Simulation summary

Crystal & Space group & System & Method & Remark & Result \\
\hline
Ni3Sn-type InNi$_3$ & - & isolated Si impurity & DFT-r2SCAN & it replaces In & solution energy at the solubility limit 0.35 eV; misfit volume ΔV -8.9 Å³ per solute atom \\
In$_2$PdCa & Cmcm, #63 & - & DFT-r2SCAN & - & volume-normalised absorption cross-section of a small spherical particle in water over 400–700 nm 18 μm²/μm³; volume-normalised absorption cross-section of a small spherical particle in water over 700–1350 nm 6.0 μm²/μm³ \\
SrCuSbOSe2 & P21/m & N on Se's site, site 2e at 0.58 0.25 0.71, in the growth that favours it most & r2SCAN with HSE06 band edges & - & formation energy with the Fermi level at midgap 2.16 eV \\
TlSe-type thallium indium selenide & - & - & DFT-r2SCAN & - & E$_f$ -0.68 eV atom⁻¹ \\
Ti4NbV3Si4 & I-42m & - & DFT-r2SCAN & - & frequency of the lowest Γ-point optical mode (negative values denote imaginary frequencies) 128.6 cm-1 \\
IrRuO$_5$ & P2$_1$/c, #14 & - & r2SCAN+U+rVV10 & - & magnetic moment per atom 0.00 μB/atom \\
CuU3O10 & P-1 & - & r2SCAN and HSE06 & - & position of the strongest infrared absorption band 558 cm-1; band strength A of the most intense IR absorption 2560 km/mol; sum of infrared (IR) band intensities 15390 km/mol; largest ω$_{LO}$ among the polar modes 934 cm-1 \\
CaRbSbCl$_6$ & P312, #149 & - & B3PW91 & - & calculated band gap E$_g$ 4.88 eV \\
C$_{11}$H$_{19}$N$_3$O$_3$ & P1, #1 & - & r2SCAN+rVV10 & - & average Bader volume of C 7.7 Å3; average Bader volume of H 6.1 Å3; average Bader volume of O 17.7 Å3; average Bader volume of N 13.1 Å3 \\
Ga$_2$Ni$_9$Ti & P4/mmm, #123 & - & r2SCAN with spin–orbit coupling & - & μ₀M_spin 0.14 T \\
NiAg5 & Cmmm & - & DFT-HSE06 & - & mean atomic volume 16.5 A^3/atom \\
Al$_3$RhY$_2$LaSi$_2$ & Amm2, #38 & - & DFT-r2SCAN & - & ρλ along the worst axis 41.6 ×10⁻¹⁶ Ω m² \\